First-principles data

Formula; Symmetry; Method; Remark; Result
orthorhombic Y2Ir3Al9; Cmcm, #63; r²SCAN; -; conventional cell volume (Z = 4) 925.7 Å³
ScSiO2N; Pna21; r²SCAN; -; "unit cell volume 186.2 Å³; number of formula units Z 4; volume per atom 9.310 Å³"
tetragonal Sr2Ca2Sb2Te; I4/mmm, #139; PBEsol; -; cell volume (Z = 2) 526.5 Å³
tetragonal Sr4As2O; I4/mmm, #139; r²SCAN; -; unit cell volume (Z = 2) 384.3 Å³
Mg3Fe9O15N; R3m; r²SCAN; -; "unit cell volume (hexagonal axes) 889.6 Å³; number of formula units Z 3"
half-Heusler YNiBi; -; PBEsol; -; "unit cell volume 260.3 Å³; number of formula units Z 4"
cubic BaCaNb2O6; Fm-3m, #225; vdW-DF-cx; -; "unit cell volume 530.5 Å³; number of formula units Z 4"
delafossite CuCoO2; -; r2SCAN+U; -; "unit cell volume (hexagonal axes) 117.7 Å³; number of atoms in the cell 12"
orthorhombic Sc6Pd3Li2Ag; Immm, #71; r2SCAN+D3(BJ)-ATM; -; "conventional cell volume 440.0 Å³; number of atoms in the cell 24"
Sr2MnO2F2; I4/mmm; MACE-MPA-0 (machine-learned potential); "not the ground state; doubtful: it relaxed to a cell whose proportions differ from the given one's by over 8%"; "unit cell volume 218.8 Å³; number of atoms in the cell 14"
orthorhombic Mn2Pd3Pb; Pmmm, #47; r²SCAN; -; "cell volume 100.7 Å³; number of formula units Z 1; volume per atom 16.78 Å³"
tetragonal MnCo; P4/nmm, #129; r²SCAN; -; unit cell volume (Z = 2) 49.24 Å³
monoclinic YTl2BiSe4; P2/m, #10; LAK; -; "cell volume 253.5 Å³; number of atoms in the cell 8"
orthorhombic In2SeMoO8; Cmmm, #65; r²SCAN; -; cell volume V (24 atoms) 289.3 Å³
tetragonal LaCu2Au; P4/mmm, #123; r2SCAN+D3(BJ)-ATM+SOC; -; "volume of the unit cell (4 atoms) 79.48 Å³; volume per atom 19.87 Å³"
trigonal PtS2; P-3m1, #164; PBE+D3(BJ); -; volume of the unit cell (Z = 1) 51.78 Å³
1T-GeI2; -; r2SCAN0; -; "volume of the unit cell 112.4 Å³; number of atoms in the cell 3"
NbW3S8; Pmm2; GFN1-xTB (tight binding); -; unit cell volume (12 atoms) 202.7 Å³
monoclinic Ag2CdSnSSe3; Cm, #8; PBEsol; -; "conventional cell volume 420.2 Å³; number of atoms in the cell 16"
orthorhombic La4Ni3O10; Cmce, #64; r²SCAN; -; "volume of the unit cell 828.2 Å³; number of formula units Z 4; volume per atom 12.18 Å³"
cubic Cs2LiInF6; Fm-3m, #225; r²SCAN; -; conventional cell volume (40 atoms) 656.0 Å³
Ag16In8Al7BSe32; I-4; HSEsol; -; unit cell volume (Z = 2) 3215 Å³
cubic Fe8CN; Fm-3m, #225; MACE-MPA-0 (machine-learned potential); -; unit-cell volume (Z = 4) 429.2 Å³
monoclinic AgIr2Cu21; P2/m, #10; PBEsol; -; "unit cell volume 284.3 Å³; number of formula units Z 1; volume per atom 11.85 Å³"
orthorhombic K2SnBrI3; Immm, #71; PET-OMat-S (machine-learned potential); -; unit cell volume (14 atoms) 663.7 Å³
trigonal K2ZnSnBi2; P3m1, #156; PET-MAD-S 1.6 (machine-learned potential); -; volume of the conventional unit cell (6 atoms) 227.4 Å³
rhombohedral NbW4; R-3m, #166; PBE; -; "volume of the unit cell (hexagonal axes) 246.8 Å³; number of formula units Z 3"
monoclinic FeWSn2; P2_1, #4; PBEsol; -; "unit cell volume 140.7 Å³; number of atoms in the cell 8; volume per atom 17.59 Å³"
monoclinic Ni7Ga16SeS32; C2/m, #12; r2SCAN+rVV10; -; "conventional cell volume 2205 Å³; number of atoms in the cell 112"
monoclinic Y2ScNa3O6; C2/m, #12; r²SCAN; -; "volume of the conventional unit cell 313.7 Å³; number of atoms in the cell 24; volume per atom 13.07 Å³"
TiTa3C; Pmn21; r²SCAN; -; cell volume V (Z = 2) 154.5 Å³
C13H8CuN7S; P21/m; r2SCAN+rVV10; -; "volume of the conventional unit cell 628.2 Å³; number of formula units Z 2"